Calculated properties

With HSE06 with r2SCAN's spin-orbit shift, we obtain for PtSeS on PtSeTe a theoretical Eg(PtSeTe) of 1.13 eV and a theoretical Eg(PtSeS) of 2.11 eV. With HSE06 with r2SCAN's spin-orbit shift, we obtain for a CdCl2/WTeSe van der Waals heterostructure a theoretical Eg(WTeSe) of 1.49 eV and a theoretical Eg(CdCl2) of 5.39 eV. Calculations on a HfNI/ZrNCl van der Waals heterostructure with HSE06 with r2SCAN's spin-orbit shift yield a theoretical Eg(ZrNCl) of 2.88 eV and a theoretical Eg(HfNI) of 1.37 eV. With HSE06 with r2SCAN's spin-orbit shift, we obtain for a BiOBr/GeS van der Waals heterostructure a theoretical Eg(GeS) of 2.380 eV and a theoretical Eg(BiOBr) of 3.083 eV. Calculations on SnS2 on PtSe2 with HSE06 with r2SCAN's spin-orbit shift yield a theoretical Eg(PtSe2) of 1.74 eV and a theoretical Eg(SnS2) of 2.46 eV. With HSE06 with r2SCAN's spin-orbit shift, we obtain for an InOBr/GaSe van der Waals heterostructure a theoretical Eg(GaSe) of 2.98 eV and a theoretical Eg(InOBr) of 3.65 eV. With HSE06 with r2SCAN's spin-orbit shift, we obtain for a ZrS2/PdS2 van der Waals heterostructure a theoretical Eg(PdS2) of 2.21 eV and a theoretical Eg(ZrS2) of 1.98 eV. With HSE06 with r2SCAN's spin-orbit shift, we obtain for WTe2 on MoTe2 a theoretical Eg(MoTe2) of 1.37 eV and a theoretical Eg(WTe2) of 1.14 eV. Calculations on LaOI on phosphorene with HSE06 with r2SCAN's spin-orbit shift yield a theoretical Eg(phosphorene) of 1.55 eV and a theoretical Eg(LaOI) of 4.50 eV.